Calculated properties

Formula & Space group & Case & Functional & Remark & Result \\
\hline
Sr₃AlAs₃ & Cmce, no. 64 & free holes & r²SCAN + SOC & The undoped crystal's own electrons and holes change the coefficient by 10 μV/K or more up to 10¹⁸ per cm³ at 900 K, and the second set's often at heavier doping and lower temperature too. Those values hang on the gap, and on giving electrons and holes the same relaxation time. r2SCAN usually makes a gap too narrow. HSE06 gives these bands a gap of 1.52 eV & thermoelectric power at 900 K and a carrier density of 1e+18 cm⁻³ 700 μV/K; thermoelectric power at 900 K and a carrier density of 1e+19 cm⁻³ 517 μV/K; thermoelectric power at 900 K and a carrier density of 1e+20 cm⁻³ 322 μV/K; thermoelectric power at 900 K and a carrier density of 1e+21 cm⁻³ 146 μV/K \\
rhombohedral Sb₂Se₃ & - & free carriers (electrons) & HSE06 + SOC & - & thermoelectric power at 900 K and a carrier density of 1e+19 cm⁻³ -181 μV/K; thermoelectric power at 900 K and a carrier density of 1e+20 cm⁻³ -134 μV/K \\
Bi₃AsS₆ & P2₁/m, no. 11 & free holes & r²SCAN + SOC & The undoped crystal's own electrons and holes change the coefficient by 10 μV/K or more up to 10¹⁸ per cm³ at 600 K and up to 10²⁰ at 900 K, and the second set's often at heavier doping and lower temperature too. Those values, of which some even have their sign reversed, hang on the gap, and on giving electrons and holes the same relaxation time. r2SCAN usually makes a gap too narrow. HSE06 gives these bands a gap of 0.95 eV & thermoelectric power at 900 K and a carrier density of 1e+18 cm⁻³ -225 μV/K; thermoelectric power at 900 K and a carrier density of 1e+19 cm⁻³ 58 μV/K; thermoelectric power at 900 K and a carrier density of 1e+20 cm⁻³ 325 μV/K; thermoelectric power at 900 K and a carrier density of 1e+21 cm⁻³ 145 μV/K \\
BaZnSn & P6₃/mmc, no. 194 & free carriers (electrons) & r²SCAN + SOC & The undoped crystal's own electrons and holes change the coefficient by 10 μV/K or more up to 10²¹ per cm³ at 300 K, up to 10²¹ at 600 K and up to 10²¹ at 900 K, and the second set's often at heavier doping and lower temperature too. Those values hang on the overlap, and on giving electrons and holes the same relaxation time. r2SCAN can close a real gap & thermoelectric power at 900 K and a carrier density of 1e+19 cm⁻³ -10 μV/K; thermoelectric power at 900 K and a carrier density of 1e+20 cm⁻³ -14 μV/K; thermoelectric power at 900 K and a carrier density of 1e+21 cm⁻³ -42 μV/K \\
Cs₂PtF₆ & P-3m1, no. 164 & free carriers (electrons) & HSE06 + SOC & The electrons are so heavy that they may hop rather than move in bands, which the calculation assumes & thermoelectric power at 900 K and a carrier density of 1e+18 cm⁻³ -827 μV/K; thermoelectric power at 900 K and a carrier density of 1e+19 cm⁻³ -628 μV/K; thermoelectric power at 900 K and a carrier density of 1e+20 cm⁻³ -430 μV/K; thermoelectric power at 900 K and a carrier density of 1e+21 cm⁻³ -230 μV/K \\
SbO(PO₄) & C2/c, no. 15 & free carriers (electrons) & r²SCAN + SOC & - & thermoelectric power at 900 K and a carrier density of 1e+18 cm⁻³ -581 μV/K; thermoelectric power at 900 K and a carrier density of 1e+19 cm⁻³ -383 μV/K; thermoelectric power at 900 K and a carrier density of 1e+20 cm⁻³ -196 μV/K; thermoelectric power at 900 K and a carrier density of 1e+21 cm⁻³ -65 μV/K \\
TbAs & Fm-3m & holes & hybrid DFT (HSE06) & - & thermoelectric power at 900 K and a carrier density of 1e+18 cm⁻³ -13 μV/K; thermoelectric power at 900 K and a carrier density of 1e+19 cm⁻³ -12 μV/K; thermoelectric power at 900 K and a carrier density of 1e+20 cm⁻³ -8 μV/K; thermoelectric power at 900 K and a carrier density of 1e+21 cm⁻³ 32 μV/K \\
beta-BiTaO₄ & - & free holes & HSE06 + SOC & - & thermoelectric power at 900 K and a carrier density of 1e+18 cm⁻³ 708 μV/K; thermoelectric power at 900 K and a carrier density of 1e+19 cm⁻³ 510 μV/K; thermoelectric power at 900 K and a carrier density of 1e+20 cm⁻³ 312 μV/K; thermoelectric power at 900 K and a carrier density of 1e+21 cm⁻³ 126 μV/K \\
NaPd₃Si₂ & Imm2, no. 44 & free holes & HSE06 + SOC & - & thermoelectric power at 900 K and a carrier density of 1e+18 cm⁻³ -16 μV/K; thermoelectric power at 900 K and a carrier density of 1e+19 cm⁻³ -16 μV/K; thermoelectric power at 900 K and a carrier density of 1e+20 cm⁻³ -16 μV/K; thermoelectric power at 900 K and a carrier density of 1e+21 cm⁻³ -15 μV/K \\
CdMoTeO₆ & P-42₁m, no. 113 & free carriers (electrons) & HSE06 + SOC & - & thermoelectric power at 900 K and a carrier density of 1e+18 cm⁻³ -794 μV/K; thermoelectric power at 900 K and a carrier density of 1e+19 cm⁻³ -596 μV/K; thermoelectric power at 900 K and a carrier density of 1e+20 cm⁻³ -397 μV/K; thermoelectric power at 900 K and a carrier density of 1e+21 cm⁻³ -199 μV/K \\
Cs2HgPdCl6 & I4/mmm & electrons & r²SCAN + SOC & The undoped crystal's own electrons and holes change the coefficient by 10 μV/K or more up to 10¹⁸ per cm³ at 900 K, and the second set's often at heavier doping and lower temperature too. Those values hang on the gap, and on giving electrons and holes the same relaxation time. r2SCAN usually makes a gap too narrow. HSE06 gives these bands a gap of 2.15 eV & thermoelectric power at 900 K and a carrier density of 1e+18 cm⁻³ -524 μV/K; thermoelectric power at 900 K and a carrier density of 1e+19 cm⁻³ -521 μV/K; thermoelectric power at 900 K and a carrier density of 1e+20 cm⁻³ -326 μV/K; thermoelectric power at 900 K and a carrier density of 1e+21 cm⁻³ -136 μV/K \\
Ge₃TeSe₂ & P3m1, no. 156 & free holes & HSE06 + SOC & - & thermoelectric power at 900 K and a carrier density of 1e+19 cm⁻³ 337 μV/K; thermoelectric power at 900 K and a carrier density of 1e+20 cm⁻³ 240 μV/K; thermoelectric power at 900 K and a carrier density of 1e+21 cm⁻³ 101 μV/K \\
GaNb₃O₉ & Pmc2₁, no. 26 & free holes & r²SCAN + SOC & - & thermoelectric power at 900 K and a carrier density of 1e+18 cm⁻³ 813 μV/K; thermoelectric power at 900 K and a carrier density of 1e+19 cm⁻³ 615 μV/K; thermoelectric power at 900 K and a carrier density of 1e+20 cm⁻³ 417 μV/K; thermoelectric power at 900 K and a carrier density of 1e+21 cm⁻³ 222 μV/K \\
BiAlTeO₆ & P-31c, no. 163 & free holes & r²SCAN + SOC & - & thermoelectric power at 900 K and a carrier density of 1e+18 cm⁻³ 682 μV/K; thermoelectric power at 900 K and a carrier density of 1e+19 cm⁻³ 484 μV/K; thermoelectric power at 900 K and a carrier density of 1e+20 cm⁻³ 293 μV/K; thermoelectric power at 900 K and a carrier density of 1e+21 cm⁻³ 138 μV/K \\
Cd₄BeSe₅ & I-4, no. 82 & free carriers (electrons) & r²SCAN + SOC & - & thermoelectric power at 900 K and a carrier density of 1e+18 cm⁻³ -384 μV/K; thermoelectric power at 900 K and a carrier density of 1e+19 cm⁻³ -197 μV/K; thermoelectric power at 900 K and a carrier density of 1e+20 cm⁻³ -69 μV/K \\
GeAs₂Te₄ & R-3m, no. 166 & free holes & HSE06 + SOC & - & thermoelectric power at 900 K and a carrier density of 1e+20 cm⁻³ 239 μV/K; thermoelectric power at 900 K and a carrier density of 1e+21 cm⁻³ 102 μV/K \\